First-principles data

## Ti3NbAl2C2 (space group P3m1)
r2SCAN results
plasma frequency: 3.12 eV
rms Fermi velocity ⟨v_F²⟩^(1/2): 4.03 ×10⁵ m/s
λ × ρ0: 22.1 ×10⁻¹⁶ Ω m²
lowest free-carrier plasma energy: 1.99 eV
plasma frequency along the direction where it is highest: 3.55 eV
ρ0λ along the best axis: 17.5 ×10⁻¹⁶ Ω m²

## HfZn12 (space group I4/mmm)
r2SCAN results
plasma frequency: 5.49 eV
rms Fermi velocity ⟨v_F²⟩^(1/2): 8.43 ×10⁵ m/s
λ × ρ0: 15.2 ×10⁻¹⁶ Ω m²
lowest free-carrier plasma energy: 5.03 eV
plasma frequency along the direction where it is highest: 6.30 eV
ρ0λ along the best axis: 11.6 ×10⁻¹⁶ Ω m²

## La2Pd6Cu (space group C2/m, no. 12)
r2SCAN results
plasma frequency: 3.05 eV
rms Fermi velocity ⟨v_F²⟩^(1/2): 4.89 ×10⁵ m/s
λ × ρ0: 27.3 ×10⁻¹⁶ Ω m²
lowest free-carrier plasma energy: 2.61 eV
plasma frequency along the direction where it is highest: 3.61 eV
ρ0λ along the best axis: 18.9 ×10⁻¹⁶ Ω m²

## MgAg5Au4 (space group P-1, no. 2)
r2SCAN results
plasma frequency: 7.51 eV
rms Fermi velocity ⟨v_F²⟩^(1/2): 12.0 ×10⁵ m/s
λ × ρ0: 10.8 ×10⁻¹⁶ Ω m²
lowest free-carrier plasma energy: 7.09 eV
plasma frequency along the direction where it is highest: 7.86 eV
ρ0λ along the best axis: 9.95 ×10⁻¹⁶ Ω m²

## Ba2CoPtN (space group P4/mmm, no. 123)
r2SCAN results
plasma frequency: 1.52 eV
rms Fermi velocity ⟨v_F²⟩^(1/2): 3.07 ×10⁵ m/s
λ × ρ0: 80.1 ×10⁻¹⁶ Ω m²
lowest free-carrier plasma energy: 1.24 eV
plasma frequency along the direction where it is highest: 1.95 eV
ρ0λ along the best axis: 39.7 ×10⁻¹⁶ Ω m²

## YCo5Ga7 (space group Imm2, no. 44)
r2SCAN results
plasma frequency: 3.36 eV
rms Fermi velocity ⟨v_F²⟩^(1/2): 3.76 ×10⁵ m/s
λ × ρ0: 19.4 ×10⁻¹⁶ Ω m²
lowest free-carrier plasma energy: 2.89 eV
plasma frequency along the direction where it is highest: 3.86 eV
ρ0λ along the best axis: 15.3 ×10⁻¹⁶ Ω m²

## ScZrSn2 (space group P2/c, no. 13)
r2SCAN results
plasma frequency: 1.80 eV
rms Fermi velocity ⟨v_F²⟩^(1/2): 3.17 ×10⁵ m/s
λ × ρ0: 50.6 ×10⁻¹⁶ Ω m²
lowest free-carrier plasma energy: 1.73 eV
plasma frequency along the direction where it is highest: 1.88 eV
ρ0λ along the best axis: 45.6 ×10⁻¹⁶ Ω m²

## Y3PdTe2 (space group C2/m)
r²SCAN+rVV10 results
plasma frequency: 2.00 eV
rms Fermi velocity ⟨v_F²⟩^(1/2): 2.74 ×10⁵ m/s
λ × ρ0: 36.4 ×10⁻¹⁶ Ω m²
lowest free-carrier plasma energy: 1.84 eV
plasma frequency along the direction where it is highest: 2.15 eV
ρ0λ along the best axis: 32.8 ×10⁻¹⁶ Ω m²

## BaPtAuSb2 (space group P21/m)
r²SCAN+rVV10 results
plasma frequency: 3.71 eV
rms Fermi velocity ⟨v_F²⟩^(1/2): 5.19 ×10⁵ m/s
λ × ρ0: 20.2 ×10⁻¹⁶ Ω m²
lowest free-carrier plasma energy: 2.49 eV
plasma frequency along the direction where it is highest: 4.45 eV
ρ0λ along the best axis: 14.7 ×10⁻¹⁶ Ω m²

## Sr8Si11 (space group Imm2, no. 44)
r2SCAN results
plasma frequency: 1.85 eV
rms Fermi velocity ⟨v_F²⟩^(1/2): 2.60 ×10⁵ m/s
λ × ρ0: 41.8 ×10⁻¹⁶ Ω m²
lowest free-carrier plasma energy: 1.05 eV
plasma frequency along the direction where it is highest: 2.22 eV
ρ0λ along the best axis: 31.6 ×10⁻¹⁶ Ω m²

## Hf4FeNi (space group I422)
r2SCAN results
plasma frequency: 2.30 eV
rms Fermi velocity ⟨v_F²⟩^(1/2): 1.96 ×10⁵ m/s
λ × ρ0: 20.1 ×10⁻¹⁶ Ω m²
lowest free-carrier plasma energy: 2.28 eV
plasma frequency along the direction where it is highest: 2.32 eV
ρ0λ along the best axis: 20.0 ×10⁻¹⁶ Ω m²

## LaCrAl4 (space group Pmma, no. 51)
r2SCAN results
plasma frequency: 2.54 eV
rms Fermi velocity ⟨v_F²⟩^(1/2): 4.14 ×10⁵ m/s
λ × ρ0: 35.6 ×10⁻¹⁶ Ω m²
lowest free-carrier plasma energy: 2.39 eV
plasma frequency along the direction where it is highest: 2.63 eV
ρ0λ along the best axis: 32.5 ×10⁻¹⁶ Ω m²

## Ca2PtGa7 (space group P-4m2)
r2SCAN results
plasma frequency: 5.06 eV
rms Fermi velocity ⟨v_F²⟩^(1/2): 8.50 ×10⁵ m/s
λ × ρ0: 17.1 ×10⁻¹⁶ Ω m²
lowest free-carrier plasma energy: 3.11 eV
plasma frequency along the direction where it is highest: 5.80 eV
ρ0λ along the best axis: 13.4 ×10⁻¹⁶ Ω m²

## MgHf2Co3 (space group P4/mmm, no. 123)
r2SCAN results
plasma frequency: 3.31 eV
rms Fermi velocity ⟨v_F²⟩^(1/2): 3.61 ×10⁵ m/s
λ × ρ0: 20.0 ×10⁻¹⁶ Ω m²
lowest free-carrier plasma energy: 1.88 eV
plasma frequency along the direction where it is highest: 3.83 eV
ρ0λ along the best axis: 15.1 ×10⁻¹⁶ Ω m²

## La8NiCu2 (space group C2/m, no. 12)
r2SCAN results
plasma frequency: 2.41 eV
rms Fermi velocity ⟨v_F²⟩^(1/2): 2.77 ×10⁵ m/s
λ × ρ0: 25.2 ×10⁻¹⁶ Ω m²
lowest free-carrier plasma energy: 1.83 eV
plasma frequency along the direction where it is highest: 2.78 eV
ρ0λ along the best axis: 19.3 ×10⁻¹⁶ Ω m²

## ScPdCuSn (space group F-43m)
r2SCAN results
plasma frequency: 4.33 eV
rms Fermi velocity ⟨v_F²⟩^(1/2): 6.00 ×10⁵ m/s
λ × ρ0: 16.1 ×10⁻¹⁶ Ω m²